First-principles data

formula  system  theory  remark  result
cubic AlAs  complex formed by an O substitutional on As and a Be substitutional on Al (O_{As}–Be_{Al})  r2SCAN  -  lowest energy found at a separation of 4.71 Å relative to the nearest-neighbor pair (charge state 0) 0.74 eV
orthorhombic Y3Ge4(001)/orthorhombic antimony trisulfide (100) interface  -  r2SCAN+rVV10  this method failed a lab check: work of separation  work of separation per unit area 1.10 J m-2